Computed values

| Compound | Symmetry | Theory | Transverse sound velocity v_t of the polycrystalline aggregate [km s⁻¹] | θ_D from the mean sound velocity [K] |
|---|---|---|---|---|
| Rb3FrI4 | Cmmm, #65 | PBEsol | 1.109 | 99.35 |
| CdCu2SiSTe2Se | Cm, #8 | PBEsol | 2.077 | 241.9 |